First-principles data

niobium titanium tungsten nitride (NbTi2W3N6) (space group No. 156) | MACE-MPA-0 (machine-learned potential) | unit cell volume 121.1 Å³ | number of formula units Z 1 | volume per atom 10.09 Å³
CdMgS2Se4Zn4 (space group No. 1) | GGA-PBEsol | unit cell volume (12 atoms) 272.2 Å³
intermetallic Y2RhPt (space group No. 225) | r2SCAN meta-GGA | unit cell volume (16 atoms) 328.3 Å³
CSiTi2 (space group No. 187) | DFT-LDA | unit cell volume (4 atoms) 50.51 Å³
D019 Ir3W (space group No. 194) | HISS | unit cell volume 112.6 Å³ | number of atoms in the cell 8
AlBe2CN (space group No. 194) | r2SCAN meta-GGA | unit cell volume (10 atoms) 81.10 Å³
barium zirconium tin oxide (Ba2ZrSnO6) (space group No. 123) | r2SCAN meta-GGA | unit cell volume (Z = 1) 145.2 Å³
intermetallic Mg2TiAl (space group No. 123) | r2SCAN meta-GGA | unit cell volume (4 atoms) 73.31 Å³ | volume per atom 18.33 Å³
intermetallic Zr6CoAu (space group No. 200) | r2SCAN meta-GGA | unit cell volume (8 atoms) 162.1 Å³
intermetallic SrSc2Pt3 (space group No. 62) | r2SCAN meta-GGA | unit cell volume 498.7 Å³ | number of atoms in the cell 24
gallium scandium nitride (Ga2Sc3N5) (space group No. 12) | LC-ωPBE | unit cell volume 207.7 Å³ | number of formula units Z 2
intermetallic CaPb3 (space group No. 221) | GGA-PBE | unit cell volume 122.0 Å³ | number of atoms in the cell 4 | volume per atom 30.51 Å³
Be2S2Se3Zn3 (space group No. 160) | SOGGA | unit cell volume (hexagonal axes, Z = 3) 563.9 Å³ | volume per atom 18.80 Å³
B6LiSi11 (space group No. 2) | r2SCAN meta-GGA | unit cell volume (Z = 2) 551.5 Å³
ScRh3C (space group Pm-3m) | GGA-PBEsol | unit cell volume (5 atoms) 66.25 Å³
OSeSi (space group No. 144) | r2SCAN meta-GGA | unit cell volume (Z = 3) 175.3 Å³
Ce4Ge3Mn4Si (space group No. 107) | HSEsol | unit cell volume 438.4 Å³ | number of atoms in the cell 24
beryllium zinc telluride (Be3ZnTe4) (space group No. 215) | r2SCAN meta-GGA | unit cell volume (8 atoms) 192.7 Å³
magnesium cadmium sulfide (MgCdS10) (space group No. 12) | PBE+D3(BJ) | unit cell volume 531.1 Å³ | number of formula units Z 2 | volume per atom 22.13 Å³
niobium tungsten sulfide (NbWS4) (space group No. 51) | optB88-vdW | unit cell volume (12 atoms) 229.9 Å³
In3Al3Sb5As (space group P3m1) | GGA-PBEsol | unit cell volume (Z = 1) 368.9 Å³
B3N5Sc2 (space group No. 5) | GGA-PBEsol | unit cell volume (Z = 2) 173.1 Å³ | volume per atom 8.653 Å³
AsLu2Te (space group No. 166) | OFR2 | unit cell volume (hexagonal axes) 293.0 Å³ | number of formula units Z 3
InPd2Cu (space group Fm-3m) | DFT-LDA | unit cell volume 233.7 Å³ | number of formula units Z 4